First-principles data

* SrSi4O9 in P-6c2, ion: Cu, by: interstitial: the learned potential PET-MAD (on structures that it relaxed and DFT didn't) energy barrier for interstitial copper migration in three dimensions from a machine-learned interatomic potential 4.21 eV